ordered BaMg₀.₇₅Cd₀.₂₅ in P4/mmm, #123 by r2SCAN -> heat of formation -0.13 eV per atom
Au2 In2 Sb1 Sn1 in R3m, #160 by AM05 (remark: doubtful: it includes the strain energy of another functional's geometry) -> heat of formation -0.14 eV per atom
Ba1 P1 Ru2 Si1 in I4mm, #107 by revTPSS -> heat of formation -0.76 eV per atom
Ga2 Ir1 Zr6 in P6̄2m, #189 by r2SCAN -> heat of formation -0.58 eV per atom
Mg6 W1 in Fm3̄m, #225 by PBEsol -> heat of formation 0.36 eV per atom
Cr1 F6 Tl3 in P2₁/c, #14 by r2SCAN+U -> heat of formation -2.42 eV per atom
C2 Mg1 in P6̄m2, #187 by r2SCAN -> heat of formation 0.77 eV per atom; vs measured: C2 Mg1 (P42/mnm): formation enthalpy = 0.304 eV/atom (298 K)
Co1 F11 Na1 Zr2 in C2/m, #12 by r2SCAN+U -> heat of formation -3.60 eV per atom
Mo2 Os1 Te4 in P1̄, #2 by r2SCAN+rVV10 (remark: doubtful: it includes the strain energy of another functional's geometry) -> heat of formation -0.28 eV per atom
Au1 Pa1 Ru2 in P4/mmm, #123 by r2SCAN -> heat of formation -0.46 eV per atom
Mn4ZnInC2 in P-6m2 by r2SCAN -> heat of formation -0.06 eV per atom
Pt1 Ru1 V2 in Pmmm, #47, 3 + 3 superlattice by SCAN+rVV10 (remark: doubtful: it includes the strain energy of another functional's geometry) -> heat of formation -0.49 eV per atom
Ru2 Y13 in P1̄, #2 by r2SCAN -> heat of formation -0.10 eV per atom
Ge5Si4C3 in Pm by PBEsol -> heat of formation 0.40 eV per atom
Rh9 Ti1 V2 in P3̄m1, #164 by optB86b-vdW (remark: doubtful: it includes the strain energy of another functional's geometry) -> heat of formation -0.47 eV per atom
Co2 Ir1 Nb1 in Fm3̄m, #225 by PET-OMat-S (machine-learned potential) -> heat of formation -0.02 eV per atom
La3 O1 Y1 in Pm3̄m, #221 by SevenNet-l3i5 (machine-learned potential) -> heat of formation -1.11 eV per atom
Bi2 S2 Se1 in R3̄m, #166 by rev-vdW-DF2 -> heat of formation -0.39 eV per atom
CrTi2MoN4 in R3m by r2SCAN (remark: doubtful: it includes the strain energy of another functional's geometry) -> heat of formation -1.23 eV per atom
AgCuCl4 in C2/c by r2SCAN+U+rVV10 -> heat of formation -0.61 eV per atom
C₇H₈ClNO₆ in P1̄, #2 by r2SCAN+rVV10 -> heat of formation -0.32 eV per atom
Mo2 O5 in P1̄, #2 by r2SCAN+U -> heat of formation -1.93 eV per atom
Li2 Na2 Np1 O4 in C2/m, #12 by r2SCAN -> heat of formation -2.40 eV per atom
Ir1 O3 in R3̄c, #167 by r2SCAN -> heat of formation -0.61 eV per atom